DFT results

* Al2BiSb in I-42d: r2SCAN meta-GGA rms deviation of aluminum atoms from their equilibrium positions along one axis at 0 K 5.5 pm, rms deviation of aluminum atoms from their equilibrium positions along one axis at 300 K 11.1 pm, rms deviation of antimony atoms from their equilibrium positions along one axis at 0 K 4.0 pm, rms deviation of antimony atoms from their equilibrium positions along one axis at 300 K 10.1 pm, rms deviation of bismuth atoms from their equilibrium positions along one axis at 0 K 3.6 pm, rms deviation of bismuth atoms from their equilibrium positions along one axis at 300 K 10.5 pm
* Cu2InGaS4 in I-4, No. 82: r2SCAN meta-GGA rms deviation of indium atoms from their equilibrium positions along one axis at 0 K 4.1 pm, rms deviation of indium atoms from their equilibrium positions along one axis at 300 K 9.9 pm